DFT results

* lithium hexafluorostannate [P-31m]: r2SCAN+rVV10 unit cell volume 94.05 Å³, number of formula units Z 1
* Ag2 Au1 Cu3 I8 [C2]: PBEsol unit cell volume 874.6 Å³, number of atoms in the cell 28
* CdZn2Te3 [P3m1]: PET-OMAD-S (machine-learned potential) unit cell volume 180.1 Å³, number of formula units Z 1
* Mo5 Nb3 [Cmmm]: rev-vdW-DF2 unit cell volume (Z = 2) 261.4 Å³
* Co1 Ni1 Rh1 [I4mm]: r2SCAN unit cell volume 71.64 Å³, number of atoms in the cell 6
* B2 PtAl [Pm-3m]: TPSS unit cell volume 29.13 Å³, number of formula units Z 1
* As4 Ga3 In3 Sb2 [P3m1]: PBEsol unit cell volume 329.0 Å³, number of formula units Z 1, volume per atom 27.42 Å³
* Cr1 Cs3 F12 Mn2 [Amm2]: PBEsol unit cell volume (Z = 2) 615.5 Å³
* Ba2 Bi1 O6 Y1 [R-3]: r2SCAN unit cell volume (hexagonal axes) 476.1 Å³, number of atoms in the cell 30, volume per atom 15.87 Å³
* Ag3 Al5 [Cmm2]: SOGGA unit cell volume (Z = 2) 257.5 Å³
* C4 Nb1 Ta2 Ti1 [C2/m]: PET-MAD-S 1.6 (machine-learned potential) unit cell volume 174.5 Å³, number of atoms in the cell 16
* rutile-type calcium dichloride: r2SCAN unit cell volume 171.3 Å³, number of atoms in the cell 6
* N4 Nb2 Ti1 W1 [P3m1]: PBEsol unit cell volume 81.65 Å³, number of formula units Z 1
* Ba1 N2 Sn1 [P4/nmm]: MS-B86bl unit cell volume (8 atoms) 145.5 Å³
* dilithium tetrafluoroberyllate [Pnma]: r2SCAN0 unit cell volume (28 atoms) 247.5 Å³
* Mo8 Ti1 V3 [P-4m2]: r2SCAN unit cell volume 196.5 Å³, number of formula units Z 1
* Al1 Pt5 Zr1 [P4/mmm]: r2SCAN unit cell volume 113.7 Å³, number of formula units Z 1
* In1 O4 Rh1 [P2_1/c]: HISS unit cell volume 135.0 Å³, number of formula units Z 2
* Mg1 Se3 Zn2 [P3m1]: PBEsol unit cell volume 283.4 Å³, number of formula units Z 2
* A15 V3Pd: PET-OMat-S (machine-learned potential) unit cell volume (Z = 2) 110.9 Å³, volume per atom 13.86 Å³
* Ag1 Au4 [R-3m]: PET-MAD-S 1.6 (machine-learned potential) unit cell volume (hexagonal axes) 265.9 Å³, number of atoms in the cell 15
* Cu1 Na3 Se2 [R-3c]: r2SCAN+rVV10 unit cell volume (hexagonal axes, 36 atoms) 879.5 Å³
* PbLa2Sb2Te3 [Cmcm]: r2SCAN+rVV10 unit cell volume (Z = 4) 1008 Å³
* sodium monoxide [Pn-3m]: PBEsol unit cell volume (6 atoms) 124.8 Å³
* ordered Rb2Te0.5Se0.5 [P4/mmm]: PBEsol+D3(BJ)-ATM unit cell volume (6 atoms) 259.1 Å³
* Ca1 Se3 Si1 [Pm-3m]: HISS unit cell volume (Z = 1) 114.7 Å³, volume per atom 22.95 Å³
* Al1 V3 W2 [P4/mmm]: PET-OMat-S (machine-learned potential) unit cell volume 87.94 Å³, number of formula units Z 1
* Al1 Ga3 La1 [I4mm]: HSE06 unit cell volume 208.0 Å³, number of atoms in the cell 10
* Cu1 Ir1 [P4/mmm]: LDA unit cell volume 25.10 Å³, number of formula units Z 1
* Au5 Ba2 Si2 [P4/mmm]: r2SCAN unit cell volume 238.5 Å³, number of atoms in the cell 9
* rock-salt lead monotelluride [Fm-3m]: PBEsol unit cell volume 267.5 Å³, number of atoms in the cell 8, volume per atom 33.43 Å³
* MgBe2H6 [P-31m]: HSE06 unit cell volume (Z = 1) 61.11 Å³, volume per atom 6.790 Å³